Computed values

| formula | symmetry | theory | result |
|---|---|---|---|
| ScZnCu3Te4 | P-43m, no. 215 | r²SCAN+rVV10 | cell volume (9 atoms) 225.5 Å³ |
| SnHfSe4 | P4/mmm, no. 123 | r2SCAN | cell volume (Z = 1) 148.1 Å³ |
| Mo3S3SeTe2 | Cm, no. 8 | rVV10 | cell volume (18 atoms) 391.3 Å³ |
| Mn3NbTi2 | P4/mmm, no. 123 | BEEF-vdW | cell volume 81.77 Å³; number of atoms in the cell 6 |
| HgNaH3 | Pm-3m, no. 221 | PBE | cell volume 63.90 Å³; number of formula units Z 1 |
| Fe2AlSi | P4/mmm | PBEsol | cell volume (Z = 1) 43.05 Å³ |
| Mn2UP2 | Pnma, no. 62 | PBE | cell volume (Z = 4) 306.6 Å³ |
| Y3ScGeBiS2 | Pm, no. 6 | PET-OMat-S (machine-learned potential) | cell volume 192.6 Å³; number of atoms in the cell 8 |
| SnMgO3 | R32, no. 155 | SevenNet-0 (machine-learned potential) | cell volume (hexagonal axes, Z = 6) 351.5 Å³ |
| BiGaRbH | P3m1, no. 156 | HSE06 | cell volume 112.6 Å³; number of formula units Z 1 |
| Sr3V2O8 | R-3m | PBEsol | cell volume (hexagonal axes, Z = 3) 538.7 Å³; volume per atom 13.81 Å³ |
| β-acetonitrile (C2H3N) | - | SevenNet-0+D3(BJ) (machine-learned potential) | cell volume 220.5 Å³; number of formula units Z 4 |
| MgInF6 | Fm-3m | PBEsol | cell volume (32 atoms) 528.3 Å³ |
| Ga3Fe3N4Cl4 | Imm2, no. 44 | PBEsol | cell volume 403.3 Å³; number of formula units Z 2; volume per atom 14.40 Å³ |
| AsNbO4 | Cmmm | MACE-MPA-0 (machine-learned potential) | cell volume (Z = 2) 149.7 Å³ |
| AuIn5Se8 | F-43m | r²SCAN+rVV10 | cell volume (Z = 4) 1457 Å³; volume per atom 26.02 Å³ |